First-principles data

1. AgCuAl (Imm2): GGA-PBEsol volume of the unit cell 84.72 Å³, number of formula units Z 2
2. ordered In0.5Ga0.5N (Cm): GGA-PBEsol volume of the unit cell (32 atoms) 427.5 Å³, volume per atom 13.36 Å³
3. ScAlN2 (R-3m): GGA-PBEsol volume of the unit cell (hexagonal axes) 116.9 Å³, number of formula units Z 3
4. MoSi2-type Hf2Cu: r²SCAN volume of the unit cell (6 atoms) 111.1 Å³
5. Sr2MoO5 (I4mm): MACE-MPA-0+D3(BJ) (machine-learned potential) volume of the unit cell (16 atoms) 265.9 Å³
6. Ba2ZnAsBi (Ima2): MACE-MPA-0 (machine-learned potential) volume of the unit cell (Z = 4) 699.3 Å³
7. BaCu2HfS4 (I222): PET-OMat-S (machine-learned potential) volume of the unit cell 392.3 Å³, number of atoms in the cell 16, volume per atom 24.52 Å³
8. Li4NiAl4Si4 (P-43m): r²SCAN volume of the unit cell (Z = 1) 204.8 Å³